Task: estimate the DFT (r2SCAN) result for CuGa2Al6 (Immm, no. 71).
Answer: unit cell volume 317.2 Å³ and number of formula units Z 2

Task: estimate the DFT (r2SCAN) result for Cu3AlS4 (I-42m, no. 121).
Answer: unit cell volume 286.2 Å³ and number of atoms in the cell 16

Q: What does DFT (r2SCAN) give for MgZr (P4/nmm, no. 129)?
A: The unit cell volume (8 atoms) is 182.1 Å³.

Q: What does BEEF-vdW give for Ti2WB2 (P4/mbm)?
A: The unit cell volume (Z = 2) is 115.7 Å³.

Q: What does DFT (LDA) give for orthorhombic SiSe2 (remark: doubtful: it relaxed to a cell whose proportions differ from the given one's by over 8%)?
A: The unit cell volume (Z = 4) is 311.3 Å³ and the volume per atom is 25.94 Å³.

Task: estimate the hybrid DFT (HSE06) result for SrRuGa (P4/nmm, no. 129).
Answer: unit cell volume (Z = 2) 144.9 Å³

Task: estimate the PET-OMat-S (machine-learned potential) result for Cd5ZnS3Se3 (P3m1).
Answer: unit cell volume 323.8 Å³ and number of formula units Z 1

Q: What does DFT (PBEsol) give for bcc Al?
A: The unit cell volume (2 atoms) is 33.11 Å³.